First-principles data

[r²SCAN] Cs₃AlO₃ (cesium aluminum oxide) (P2₁/c), at 300 K: median mean free path of heat-carrying phonons = 4.0 nm, median speed of heat-carrying phonons = 1.3 km s⁻¹, median τ of heat-carrying phonons = 3.6 ps
[r²SCAN] Cu2BeSiS4 (I-42m), at 600 K: median mean free path of heat-carrying phonons = 51 nm, median speed of heat-carrying phonons = 3.2 km s⁻¹, median τ of heat-carrying phonons = 13 ps
[r2SCAN+rVV10] CsGdS2 (P63/mmc), at 600 K: median mean free path of heat-carrying phonons = 12 nm, median speed of heat-carrying phonons = 2.0 km s⁻¹, median τ of heat-carrying phonons = 6.2 ps
[r²SCAN] Ca₃MoO₆ (calcium molybdenum oxide) (R3̄), at 300 K: median mean free path of heat-carrying phonons = 49 nm, median speed of heat-carrying phonons = 3.4 km s⁻¹, median τ of heat-carrying phonons = 14 ps
[r²SCAN] LiGaRh₄O₈ (lithium gallium rhodium oxide) (F4̄3m), at 600 K: median mean free path of heat-carrying phonons = 82 nm, median speed of heat-carrying phonons = 3.2 km s⁻¹, median τ of heat-carrying phonons = 21 ps
[r²SCAN] AlCr5Se8 (F-43m), at 300 K: median mean free path of heat-carrying phonons = 150 nm, median speed of heat-carrying phonons = 2.4 km s⁻¹, median τ of heat-carrying phonons = 40 ps
[r²SCAN] LuBiO3 (Pnma), at 300 K: median mean free path of heat-carrying phonons = 30 nm, median speed of heat-carrying phonons = 2.0 km s⁻¹, median τ of heat-carrying phonons = 15 ps
[r2SCAN+U] UMoO₅ (uranium molybdenum oxide) (Pcca), at 300 K: median mean free path of heat-carrying phonons = 25 nm, median speed of heat-carrying phonons = 2.6 km s⁻¹, median τ of heat-carrying phonons = 7.3 ps
[r²SCAN] Cu-Sn compound Cu₃Sn (Cmcm), at 300 K: median mean free path of heat-carrying phonons = 6.4 nm, median speed of heat-carrying phonons = 1.8 km s⁻¹, median τ of heat-carrying phonons = 2.6 ps
[r²SCAN] AlLi₃O₅Si (Pna2₁), at 300 K: median mean free path of heat-carrying phonons = 75 nm, median speed of heat-carrying phonons = 4.5 km s⁻¹, median τ of heat-carrying phonons = 16 ps
[r2SCAN+rVV10] NbP2S6 (P1), at 300 K: median mean free path of heat-carrying phonons = 45 nm, median speed of heat-carrying phonons = 2.6 km s⁻¹, median τ of heat-carrying phonons = 15 ps
[r2SCAN+rVV10] PtSe₂ (platinum selenide) (R3̄m), at 300 K: median mean free path of heat-carrying phonons = 200 nm, median speed of heat-carrying phonons = 2.5 km s⁻¹, median τ of heat-carrying phonons = 55 ps